First-principles data

compound; space group; theory; remark; result
BaCu3InS4; Ama2; r²SCAN; signs depend on the cell's orientation; "second-harmonic coefficient (d33) -21.5 pm/V; second-harmonic coefficient (d31) -14.0 pm/V; second-harmonic coefficient (d32) -7.62 pm/V"
VIrSn; F-43m; r²SCAN; signs depend on the cell's orientation; second-harmonic coefficient (d14) 218 pm/V
tetragonal Ag2Sr2SeSF2; P4mm, no. 99; r²SCAN; signs depend on the cell's orientation; "second-harmonic coefficient (d31) 1.32 pm/V; second-harmonic coefficient (d33) 0.65 pm/V"
CdZnTe2; Cm; r²SCAN; signs depend on the cell's orientation; "second-harmonic coefficient (d31) -39.4 pm/V; second-harmonic coefficient (d11) -28.2 pm/V; second-harmonic coefficient (d33) 23.7 pm/V; second-harmonic coefficient (d12) 22.8 pm/V; second-harmonic coefficient (d32) 12.1 pm/V; second-harmonic coefficient (d13) -5.13 pm/V"
CaMg2WN4; Pmn21; r²SCAN; signs depend on the cell's orientation; "second-harmonic coefficient (d31) 4.64 pm/V; second-harmonic coefficient (d33) -2.97 pm/V; second-harmonic coefficient (d32) 2.91 pm/V"
SrMgH4; Cmc21; r²SCAN; signs depend on the cell's orientation; "second-harmonic coefficient (d33) 3.87 pm/V; second-harmonic coefficient (d32) 0.29 pm/V; second-harmonic coefficient (d31) -0.11 pm/V"
Wadsley–Roth VNb9O25; -; r²SCAN; signs depend on the cell's orientation; "second-harmonic coefficient (d14) -1.28 pm/V; second-harmonic coefficient (d31) -0.49 pm/V"
cubic CaMgNiH4 (calcium magnesium nickel hydride); P213, no. 198; r²SCAN; signs depend on the cell's orientation; second-harmonic coefficient (d14) 20.4 pm/V
Mg4Se3S; Pmn21; r²SCAN; signs depend on the cell's orientation; "second-harmonic coefficient (d32) 1.19 pm/V; second-harmonic coefficient (d31) 1.18 pm/V; second-harmonic coefficient (d33) -0.52 pm/V"
Ga(NH3)F3; Aem2; r²SCAN; signs depend on the cell's orientation; "second-harmonic coefficient (d32) 0.38 pm/V; second-harmonic coefficient (d31) 0.36 pm/V; second-harmonic coefficient (d33) 0.34 pm/V"
brushite CaHPO4·2H2O; -; r²SCAN; signs depend on the cell's orientation; "second-harmonic coefficient (d33) 0.65 pm/V; second-harmonic coefficient (d31) -0.43 pm/V; second-harmonic coefficient (d32) 0.27 pm/V; second-harmonic coefficient (d12) -0.12 pm/V; second-harmonic coefficient (d13) -0.06 pm/V; second-harmonic coefficient (d11) 0.02 pm/V"
CuAu-ordered Ga0.5Al0.5As; P-4m2, no. 115; r²SCAN; signs depend on the cell's orientation; second-harmonic coefficient (d31) -56.4 pm/V
monoclinic Ga2Au2SeS3; C2, no. 5; r²SCAN; signs depend on the cell's orientation; "second-harmonic coefficient (d23) -30.4 pm/V; second-harmonic coefficient (d16) 16.1 pm/V; second-harmonic coefficient (d22) -14.7 pm/V; second-harmonic coefficient (d14) -13.9 pm/V"
BaBi2F12; P1; r²SCAN; signs depend on the cell's orientation; "second-harmonic coefficient (d14) 0.21 pm/V; second-harmonic coefficient (d13) 0.08 pm/V; second-harmonic coefficient (d16) 0.03 pm/V; second-harmonic coefficient (d12) 0.00 pm/V"
NbSbO4; Pna21; r²SCAN; signs depend on the cell's orientation; "second-harmonic coefficient (d33) 6.75 pm/V; second-harmonic coefficient (d31) -5.33 pm/V; second-harmonic coefficient (d32) -0.03 pm/V"
trigonal Rb3V5O14 (rubidium vanadium oxide); P31m, no. 157; r²SCAN; signs depend on the cell's orientation; "second-harmonic coefficient (d31) -11.3 pm/V; second-harmonic coefficient (d11) 5.11 pm/V; second-harmonic coefficient (d33) 0.74 pm/V"